Computed values

Rh3Mg2Si in Cmmm was studied in r2SCAN, where its modulus of rigidity (G) equals 89 GPa and its elastic modulus equals 226 GPa.
Within r2SCAN, MgCa2P2 in Cmc2_1 (at 600 K) is found to have a third-order anharmonic force in classically sampled thermal configurations as a percent of the harmonic force of 23, a four-phonon share of heat-carrying phonon scattering in per cent of 8 and a tunnelling contribution as a percentage of thermal conductivity of 15.
Pb2CuB2O6 in P2_1/c was studied in r2SCAN+U, where its 6s orbital population per Pb atom (occupied states) equals 1.9, its band center ε_6s − E_VBM of occupied Pb states equals -5.41 eV, its 6p orbital population per Pb atom (occupied states) equals 0.9, its band center ε_6p − E_VBM of occupied Pb states equals -3.20 eV, its 3d orbital population per Cu atom (occupied states) equals 9.2 and its band center ε_3d − E_VBM of occupied Cu states equals -3.60 eV.
Within HSE06 + SOC, PbS2 in Pa-3 is found to have a 600 K conductivity-to-relaxation-time ratio (undoped) of 0.00034 ×10¹⁸ per Ω m s and a 900 K conductivity-to-relaxation-time ratio (undoped) of 0.020 ×10¹⁸ per Ω m s.